Simulation summary

BaNaH3 (space group Pm-3m) was studied in r2SCAN meta-GGA, where its magnetic moment per formula unit equals 0.00 μB. Within r2SCAN+rVV10, Sn3Zr10Sb3 (space group P-62m) is found to have a net magnetic moment per f.u. of 0.00 μ_B. Within HSE06 hybrid DFT, Cr2VTiN4 (space group P2/m) (remark: doubtful; another spin order may be lower) is found to have a net magnetic moment per f.u. of 3.60 μ_B. OsS2Br12 (space group C2/m) was studied in rVV10 (remark: another spin order may be lower), where its total spin moment per formula unit equals 2.00 μB. PtCa2 (space group I4/mcm) was studied in r2SCAN+rVV10, where its total magnetic moment equals 0.00 μB/formula unit. Within GGA-PBEsol, W2Fe3V3Zr2Hf2 (space group R3m) (remark: another spin order may be lower) is found to have a net moment of 2.33 μB/formula unit. Within GGA-PBE, MnCdTe2 (space group P-3m1) (remark: another spin order may be lower) is found to have a magnetic moment per formula unit of 4.73 μB. Within r2SCAN+rVV10, Bi2IrTe5 (space group C2/m) is found to have a magnetic moment of 0.00 μB/formula unit. Within r2SCAN+rVV10, BiBaK (space group P63/mmc) is found to have a magnetic moment of 0.00 μB/formula unit. W3As4Se12 (space group P31m) was studied in optB86b-vdW, where its magnetic moment per formula unit equals 0.00 μB. BiCrSe2 (space group R-3m) was studied in HSE06 hybrid DFT, where its total magnetic moment equals 0.00 μB/formula unit. Within r2SCAN+rVV10, HfTaB4 (space group P6/mmm) is found to have a total spin moment of 0.00 μB per formula unit. V2Bi24O41 (space group P222) was studied in HSE06 hybrid DFT, where its total magnetic moment equals 0.00 μB per formula unit. zinc antimonate (ZnSb2O6) (space group P-31m) was studied in r2SCAN meta-GGA, where its magnetic moment equals 0.00 μB/formula unit. Within GGA-PBEsol, NbHf2C2 (space group C2/c) is found to have a net magnetic moment per f.u. of 0.00 μ_B. Within r2SCAN meta-GGA, OsLuPb2O6 (space group P21/c) is found to have a total spin moment per formula unit of 0.00 μB. Within HSE06 hybrid DFT, antiperovskite Er3InC (space group Pm-3m) (remark: not the ground state) is found to have a magnetic moment per formula unit of 9.05 μB. ZnMgTe2 (space group F-43m) was studied in r2SCAN meta-GGA, where its total moment μ_tot equals 0.00 μB per formula unit. Within r2SCAN+rVV10, CaMgP2Se6 (space group Pc) is found to have a magnetic moment of 0.00 μB/formula unit. Cs2Na3(CN2)2(N3) (space group P1) was studied in r2SCAN meta-GGA, where its magnetic moment per formula unit equals 0.00 μB. Within r2SCAN meta-GGA, lithium zinc phosphide (LiZnP) (space group P63mc) is found to have a total spin moment of 0.00 μB/formula unit. BaPdCu (space group P63/mmc) was studied in r2SCAN+rVV10, where its magnetic moment equals 0.00 μB/formula unit. Within r2SCAN+rVV10, ZnAsS3 (space group C2/m) is found to have a total magnetic moment per formula unit of 0.00 μB. MoHf4C5 (space group I4/m) was studied in r2SCAN meta-GGA, where its total magnetic moment per formula unit equals 0.00 μB. Within r2SCAN+rVV10, Ga3Se4 (space group P2/m) is found to have a magnetic moment per formula unit of 0.00 μB. Within r2SCAN meta-GGA, BiCa4Br5 (space group C2/m) is found to have a magnetic moment of 0.00 μB/formula unit. L10 NiFe (space group P4/mmm) was studied in GGA-PBE, where its total spin moment equals 3.27 μB/formula unit. Within PBEsol+SOC, Al4CoPt2 (space group P4/mmm) (remark: another spin order may be lower) is found to have a magnetic moment of 1.15 μB per formula unit. bismuth ruthenate pyrochlore was studied in GGA-PBEsol, where its magnetic moment per formula unit equals 0.00 μB. Within OFR2, InCuFe2Se4 (space group I-42m) is found to have a magnetic moment per formula unit of 0.00 μB. Bi11Ni10 (space group C2/m) was studied in r2SCAN+rVV10, where its total spin moment per formula unit equals 0.00 μB. Within r2SCAN meta-GGA, CrRh2Co (space group I4/mmm) is found to have a total magnetic moment of 5.45 μB per formula unit.